Calculated properties

We ran PET-OMAD-S (machine-learned potential) on ZrS2 (Fd-3m) and found that its softest optical mode frequency at q = 0 (negative if unstable) is 57.29 cm⁻¹, its orientation-averaged linear thermal expansion coefficient αL(300 K) is 7.783 ppm/°C, its Grüneisen coefficient at a temperature of 300 K is 0.582, its isobaric heat capacity at 300 K is 68.19 J/(mol K) and its third-law entropy at 298.15 K is 86.85 J/(mol K). In the lab, ZrS2 (P-3m1) shows a linear thermal expansion coefficient of 11.7 10⁻⁶/K (300 to 1273 K), a heat capacity of 68.8 J/(mol K) (298 K) and a standard entropy of 18.7 cal/(mol K) (298 K). When Heusler Rh2CuSn (Fm-3m) is calculated with DFT-PBEsol, the softest optical mode frequency at q = 0 (negative if unstable) is 169.8 cm⁻¹, the orientation-averaged linear thermal expansion coefficient αL(300 K) is 9.725 ppm/°C, the Grüneisen coefficient at a temperature of 300 K is 2.165, the isobaric heat capacity at 300 K is 97.52 J/(mol K) and the third-law entropy at 298.15 K is 136.00 J/(mol K). We ran DFT-PBEsol on ordered Cd0.5Hg0.5O (R-3m) and found that its softest optical mode frequency at q = 0 (negative if unstable) is 84.57 cm⁻¹, its orientation-averaged linear thermal expansion coefficient αL(300 K) is 7.854 ppm/°C, its α⊥c(300 K) is 9.686 ppm/°C, its c-axis coefficient of thermal expansion (CTE) at 300 K is 4.190 ppm/°C, its Grüneisen coefficient at a temperature of 300 K is 0.850 and its isobaric heat capacity at 300 K is 42.84 J/(mol K). We ran DFT-r2SCAN on RuAsSe (P21/c) and found that its softest optical mode frequency at q = 0 (negative if unstable) is 120.2 cm⁻¹, its orientation-averaged linear thermal expansion coefficient αL(300 K) is 6.806 ppm/°C, its Grüneisen coefficient at a temperature of 300 K is 1.426, its isobaric heat capacity at 300 K is 69.06 J/(mol K) and its third-law entropy at 298.15 K is 80.37 J/(mol K). When delafossite AgAlO2 (R-3m) is calculated with DFT-r2SCAN, the softest optical mode frequency at q = 0 (negative if unstable) is 96.73 cm⁻¹, the orientation-averaged linear thermal expansion coefficient αL(300 K) is 6.856 ppm/°C, the α⊥c(300 K) is 8.444 ppm/°C, the c-axis coefficient of thermal expansion (CTE) at 300 K is 3.679 ppm/°C, the Grüneisen coefficient at a temperature of 300 K is 1.297 and the isobaric heat capacity at 300 K is 73.36 J/(mol K). We ran DFT-r2SCAN on Cu2InScO4 (C2/m) and found that its softest optical mode frequency at q = 0 (negative if unstable) is 70.64 cm⁻¹, its orientation-averaged linear thermal expansion coefficient αL(300 K) is 2.639 ppm/°C, its Grüneisen coefficient at a temperature of 300 K is 0.432, its isobaric heat capacity at 300 K is 159.36 J/(mol K) and its third-law entropy at 298.15 K is 187.28 J/(mol K). When MgTiIr2 (Fm-3m) is calculated with PET-OMAD-S (machine-learned potential), the softest optical mode frequency at q = 0 (negative if unstable) is 165.6 cm⁻¹, the orientation-averaged linear thermal expansion coefficient αL(300 K) is 7.964 ppm/°C, the Grüneisen coefficient at a temperature of 300 K is 1.867, the isobaric heat capacity at 300 K is 91.44 J/(mol K) and the third-law entropy at 298.15 K is 113.36 J/(mol K). When GaAlPBi (Pmm2) is calculated with DFT-r2SCAN, the softest optical mode frequency at q = 0 (negative if unstable) is 70.88 cm⁻¹, the orientation-averaged linear thermal expansion coefficient αL(300 K) is 5.839 ppm/°C, the Grüneisen coefficient at a temperature of 300 K is 0.727, the isobaric heat capacity at 300 K is 90.96 J/(mol K) and the third-law entropy at 298.15 K is 129.24 J/(mol K).